Computed values

When holes in SrZn2O3 (space group Immm) is calculated with r²SCAN+SOC, the (S²σ/τ)_max at T = 300 K is 21 ×10¹⁰ W/(m K² s), the (S²σ/τ)_max at T = 600 K is 42 ×10¹⁰ W/(m K² s) and the (S²σ/τ)_max at T = 900 K is 62 ×10¹⁰ W/(m K² s).
We ran r²SCAN+SOC on electrons in Bi4Te5Se (space group C2/m) (remark: The undoped crystal's own electrons and holes change the coefficient by 10 μV/K or more up to 10²⁰ per cm³ at 300 K, up to 10²⁰ at 600 K and up to 10²¹ at 900 K, and the second set's often at heavier doping and lower temperature too. Those values hang on the overlap, and on giving electrons and holes the same relaxation time. r2SCAN can close a real gap. HSE06 gives these bands no gap) and found that its (S²σ/τ)_max at T = 300 K is 5.7 ×10¹⁰ W/(m K² s), its (S²σ/τ)_max at T = 600 K is 20 ×10¹⁰ W/(m K² s) and its (S²σ/τ)_max at T = 900 K is 33 ×10¹⁰ W/(m K² s).
We ran r²SCAN+SOC on electrons in Ca2ScNbO6 (space group P21/c) and found that its (S²σ/τ)_max at T = 300 K is 25 ×10¹⁰ W/(m K² s), its (S²σ/τ)_max at T = 600 K is 55 ×10¹⁰ W/(m K² s) and its (S²σ/τ)_max at T = 900 K is 77 ×10¹⁰ W/(m K² s).
When electrons in orthorhombic silicon diarsenide is calculated with r²SCAN+SOC, the maximum S²σ/τ at 300 K for abs(S) ≥ 100 μV/K is 12 ×10¹⁰ W/(m K² s).
When holes in calcium thiogallate (CaGa2S4) (space group Cccm) is calculated with r²SCAN+SOC, the (S²σ/τ)_max at T = 300 K is 18 ×10¹⁰ W/(m K² s), the (S²σ/τ)_max at T = 600 K is 36 ×10¹⁰ W/(m K² s) and the (S²σ/τ)_max at T = 900 K is 50 ×10¹⁰ W/(m K² s).
We ran HSE06+SOC on holes in Be2TeSe (space group I-42d) and found that its (S²σ/τ)_max at T = 300 K is 6.4 ×10¹⁰ W/(m K² s), its (S²σ/τ)_max at T = 600 K is 20 ×10¹⁰ W/(m K² s) and its (S²σ/τ)_max at T = 900 K is 40 ×10¹⁰ W/(m K² s).
We ran r²SCAN+SOC on holes in Sn2TeSe6 (space group C2/m) (remark: The undoped crystal's own electrons and holes change the coefficient by 10 μV/K or more up to 10¹⁹ per cm³ at 600 K and up to 10²⁰ at 900 K, and the second set's often at heavier doping and lower temperature too. Those values, of which some even have their sign reversed, hang on the gap, and on giving electrons and holes the same relaxation time. r2SCAN usually makes a gap too narrow. HSE06 gives these bands a gap of 0.58 eV) and found that its (S²σ/τ)_max at T = 300 K is 9.9 ×10¹⁰ W/(m K² s), its (S²σ/τ)_max at T = 600 K is 25 ×10¹⁰ W/(m K² s) and its (S²σ/τ)_max at T = 900 K is 37 ×10¹⁰ W/(m K² s).
When electrons in Sn3F8 (space group P21/c) is calculated with HSE06+SOC, the (S²σ/τ)_max at T = 300 K is 14 ×10¹⁰ W/(m K² s), the (S²σ/τ)_max at T = 600 K is 33 ×10¹⁰ W/(m K² s) and the (S²σ/τ)_max at T = 900 K is 45 ×10¹⁰ W/(m K² s).
When holes in NaSCN·2H2O (space group C2/c) is calculated with r²SCAN+SOC, the (S²σ/τ)_max at T = 300 K is 4.8 ×10¹⁰ W/(m K² s), the (S²σ/τ)_max at T = 600 K is 5.2 ×10¹⁰ W/(m K² s) and the (S²σ/τ)_max at T = 900 K is 5.3 ×10¹⁰ W/(m K² s).
When holes in YNbN2 (space group P6_3/mmc) is calculated with HSE06+SOC, the (S²σ/τ)_max at T = 300 K is 3.0 ×10¹⁰ W/(m K² s), the (S²σ/τ)_max at T = 600 K is 7.8 ×10¹⁰ W/(m K² s) and the (S²σ/τ)_max at T = 900 K is 13 ×10¹⁰ W/(m K² s).
When holes in HfPN3 (space group C2/c) is calculated with HSE06+SOC, the (S²σ/τ)_max at T = 300 K is 6.7 ×10¹⁰ W/(m K² s), the (S²σ/τ)_max at T = 600 K is 17 ×10¹⁰ W/(m K² s) and the (S²σ/τ)_max at T = 900 K is 27 ×10¹⁰ W/(m K² s).
We ran r²SCAN+SOC on holes in AgCuAl2Se4 (space group I-42m) (remark: The undoped crystal's own electrons and holes change the coefficient by 10 μV/K or more up to 10¹⁸ per cm³ at 900 K, and the second set's often at heavier doping and lower temperature too. Those values hang on the gap, and on giving electrons and holes the same relaxation time. r2SCAN usually makes a gap too narrow. HSE06 gives these bands a gap of 1.68 eV) and found that its (S²σ/τ)_max at T = 300 K is 11 ×10¹⁰ W/(m K² s), its (S²σ/τ)_max at T = 600 K is 32 ×10¹⁰ W/(m K² s) and its (S²σ/τ)_max at T = 900 K is 44 ×10¹⁰ W/(m K² s).
When electrons in AgBiSnS3 (space group P21/m) is calculated with r²SCAN+SOC (remark: The undoped crystal's own electrons and holes change the coefficient by 10 μV/K or more up to 10¹⁸ per cm³ at 900 K, and the second set's often at heavier doping and lower temperature too. Those values hang on the gap, and on giving electrons and holes the same relaxation time. r2SCAN usually makes a gap too narrow. HSE06 gives these bands a gap of 1.23 eV), the maximum S²σ/τ at 300 K for abs(S) ≥ 100 μV/K is 14 ×10¹⁰ W/(m K² s).
When holes in Ba3Zn6Si4TeO20 (space group C2/m) is calculated with r²SCAN+SOC, the (S²σ/τ)_max at T = 300 K is 5.9 ×10¹⁰ W/(m K² s), the (S²σ/τ)_max at T = 600 K is 7.8 ×10¹⁰ W/(m K² s) and the (S²σ/τ)_max at T = 900 K is 8.5 ×10¹⁰ W/(m K² s).
When electrons in Mg6PdO8 (space group Fm-3m) is calculated with HSE06+SOC, the (S²σ/τ)_max at T = 300 K is 11 ×10¹⁰ W/(m K² s), the (S²σ/τ)_max at T = 600 K is 27 ×10¹⁰ W/(m K² s) and the (S²σ/τ)_max at T = 900 K is 41 ×10¹⁰ W/(m K² s).
When holes in fluorite-type barium chloride is calculated with HSE06+SOC, the (S²σ/τ)_max at T = 300 K is 50 ×10¹⁰ W/(m K² s), the (S²σ/τ)_max at T = 600 K is 83 ×10¹⁰ W/(m K² s) and the (S²σ/τ)_max at T = 900 K is 93 ×10¹⁰ W/(m K² s).